First-principles data

Pd₁₂Cu₆Se in R3̄, rhombohedral by r2SCAN → energy above hull (E_hull) 60 meV/atom, crystal binding energy relative to isolated atoms 4.02 eV atom⁻¹, electronic density of states at the Fermi level N(E_F) 0.83 per eV per atom, band value of the electronic specific heat coefficient 37.4 mJ/(mol K²), D_calc 10.79 g cm⁻³